Computed values

Within r2SCAN, Ag2V3SeS6 (space group Amm2, No. 38) is found to have an E_hull of 4 meV per atom, a cohesion energy of 4.16 eV/atom, a N(EF) of 0.05 per eV per atom, a bare linear specific-heat coefficient γb of 1.3 mJ/(mol K²) and a ρ of 5.01 g/cm³. TmPt2Si (space group Pnma, No. 62) was studied in r2SCAN (remark: 4f levels left out), where its E_hull equals 0.0 meV per atom, its N(EF) equals 0.34 per eV per atom, its bare linear specific-heat coefficient γb equals 3.24 mJ/(mol K²), its ρ equals 14.36 g/cm³ and its heat of formation with spin-orbit effects included equals -1.249 eV/atom.